Computed values

| Crystal | Space group | Theory | Remark | Result |
|---|---|---|---|---|
| LaAlO3 | P63/mmc | PBE | - | unit cell volume 139.7 Å³; number of atoms in the cell 10 |
| Hg<sub>4</sub>Mg<sub>2</sub>S<sub>4</sub>TeSe | Cm | PBEsol | - | unit-cell volume (Z = 2) 636.1 Å³; volume per atom 26.50 Å³ |
| ScIn3N4 | Cm | r2SCAN | - | volume of the unit cell 244.5 Å³; number of formula units Z 2 |
| AuLa | Pnma | HSEsol | - | cell volume (8 atoms) 215.3 Å³ |
| Nb3VAu2 | Pm | r2SCAN | - | unit-cell volume (6 atoms) 101.2 Å³ |
| Ti<sub>6</sub>C | P-31m | PBEsol | - | cell volume (7 atoms) 107.4 Å³ |
| HgYCsTe<sub>3</sub> | Cmcm | r²SCAN+rVV10 | - | unit cell volume (Z = 4) 879.6 Å³ |
| Ga2SnTe | I-42d | r2SCAN | - | unit-cell volume 479.4 Å³; number of atoms in the cell 16 |
| ThLa<sub>4</sub> | P-3m1 | r2SCAN | - | unit cell volume (5 atoms) 181.4 Å³; volume per atom 36.27 Å³ |
| Ni<sub>4</sub>Ru<sub>2</sub>PtIrSi<sub>4</sub> | I4mm | HSE06 | doubtful: the cells may be in different spin or electronic states, so their differences needn't come from the stated change | volume of the conventional unit cell (Z = 2) 293.5 Å³ |
| Cu<sub>4</sub>KAs<sub>2</sub> | R-3m | r2SCAN | - | unit-cell volume (hexagonal axes) 373.4 Å³; number of atoms in the cell 21 |
| SnAuPdZr | F-43m | HSE12s | - | conventional cell volume (Z = 4) 298.8 Å³ |